r²SCAN+U run on Ag2CuPt2O6 (space group C2/m) finished: magnitude of ms(Cu) with SOC = 0.71 Bohr magnetons
r²SCAN+U run on K2PaPuO6 (space group P4/mmm) finished: magnitude of ms(Pu) with SOC = 2.59 Bohr magnetons
r²SCAN+rVV10 run on Li2LaPaTe4 (space group P2/m) finished: magnitude of ms(Pa) with SOC = 1.31 Bohr magnetons
r²SCAN+U run on Tl3SrNi2F9 (space group P-3m1) finished: magnitude of ms(Ni) with SOC = 1.74 Bohr magnetons